{"formula": "NiGe4", "sg": "I4/mmm", "xc": "DFT (r2SCAN)", "wavelength (dip in reflectance) [nm]": 420, "reflectance (dip in reflectance) [%]": 62}
{"formula": "TiCuAuGa", "sg": "F-43m", "xc": "DFT (r2SCAN)", "wavelength (dip in reflectance) [nm]": 430, "reflectance (dip in reflectance) [%]": 38}
{"formula": "Y3Si2", "sg": "P4/mbm", "xc": "DFT (r2SCAN)", "wavelength (dip in reflectance) [nm]": 690, "reflectance (dip in reflectance) [%]": 43}
{"formula": "AuNbTaC", "sg": "R3m", "xc": "DFT (r2SCAN)", "wavelength (dip in reflectance) [nm]": 410, "reflectance (dip in reflectance) [%]": 46}
{"formula": "Na3Cu4S4", "sg": "Pbam", "xc": "DFT (r2SCAN)", "wavelength (dip in reflectance) [nm]": 650, "reflectance (dip in reflectance) [%]": 15}
{"formula": "AlIr2Sr2", "sg": "Immm", "xc": "DFT (r2SCAN)", "wavelength (dip in reflectance) [nm]": 470, "reflectance (dip in reflectance) [%]": 40}
{"formula": "Y2Ni4ZnSn3", "sg": "P-4m2", "xc": "DFT (r2SCAN)", "wavelength (dip in reflectance) [nm]": 510, "reflectance (dip in reflectance) [%]": 36}
{"formula": "PtAs", "sg": "P-3m1", "xc": "DFT (r2SCAN)", "wavelength (dip in reflectance) [nm]": 650, "reflectance (dip in reflectance) [%]": 52}
{"formula": "IrBaN", "sg": "P42/mmc", "xc": "DFT (r2SCAN)", "wavelength (dip in reflectance) [nm]": 480, "reflectance (dip in reflectance) [%]": 36}
{"formula": "CuPt2Zr", "sg": "P4/mmm", "xc": "DFT (r2SCAN)", "wavelength (dip in reflectance) [nm]": 410, "reflectance (dip in reflectance) [%]": 44}
{"formula": "Rh5RuY6", "sg": "Cmmm", "xc": "DFT (r2SCAN)", "wavelength (dip in reflectance) [nm]": 420, "reflectance (dip in reflectance) [%]": 35}
{"formula": "MoW2Te4S2", "sg": "P3m1", "xc": "r2SCAN+rVV10", "wavelength (dip in reflectance) [nm]": 490, "reflectance (dip in reflectance) [%]": 39}
{"formula": "Au2YLa", "sg": "P4/mmm", "xc": "DFT (r2SCAN)", "wavelength (dip in reflectance) [nm]": 620, "reflectance (dip in reflectance) [%]": 53}
{"formula": "Y2CuZn4Al3", "sg": "P-4m2", "xc": "DFT (r2SCAN)", "wavelength (dip in reflectance) [nm]": 480, "reflectance (dip in reflectance) [%]": 48}
{"formula": "CuAl2", "sg": "I4/mmm", "xc": "DFT (r2SCAN)", "wavelength (dip in reflectance) [nm]": 520, "reflectance (dip in reflectance) [%]": 71}
{"formula": "Pd3Ti", "sg": "P63/mmc", "xc": "DFT (r2SCAN)", "wavelength (dip in reflectance) [nm]": 530, "reflectance (dip in reflectance) [%]": 61}
{"formula": "ZrPd2Pt", "sg": "Cmcm", "xc": "DFT (r2SCAN)", "wavelength (dip in reflectance) [nm]": 720, "reflectance (dip in reflectance) [%]": 50}
{"formula": "Ba2Ag5Ge3", "sg": "P-4m2", "xc": "DFT (r2SCAN)", "wavelength (dip in reflectance) [nm]": 700, "reflectance (dip in reflectance) [%]": 53}
{"formula": "Au4Ba2Ge3Sb", "sg": "P-4m2", "xc": "DFT (r2SCAN)", "wavelength (dip in reflectance) [nm]": 590, "reflectance (dip in reflectance) [%]": 45}
{"formula": "TiWZn", "sg": "P4/nmm", "xc": "DFT (r2SCAN)", "wavelength (dip in reflectance) [nm]": 560, "reflectance (dip in reflectance) [%]": 56}
{"formula": "Ga4Ir2Sr3", "sg": "C2/m", "xc": "DFT (r2SCAN)", "wavelength (dip in reflectance) [nm]": 700, "reflectance (dip in reflectance) [%]": 49}
{"formula": "Sn4GaAu3Sr2", "sg": "P-4m2", "xc": "DFT (r2SCAN)", "wavelength (dip in reflectance) [nm]": 460, "reflectance (dip in reflectance) [%]": 50}
{"formula": "SnZn3Nb12", "sg": "Pmmm", "xc": "DFT (r2SCAN)", "wavelength (dip in reflectance) [nm]": 480, "reflectance (dip in reflectance) [%]": 55}
{"formula": "δ′-LiAl3", "sg": "Pm-3m", "xc": "DFT (r2SCAN)", "wavelength (dip in reflectance) [nm]": 690, "reflectance (dip in reflectance) [%]": 72}